First-principles data

GaSbO4 in Cmmm, #65 by r²SCAN => volume of the unit cell (12 atoms) 129.2 Å³
Ba2Zn2B6O13 in P-1, #2 by r2SCAN+rVV10 => volume of the unit cell 542.3 Å³, number of formula units Z 2, volume per atom 11.79 Å³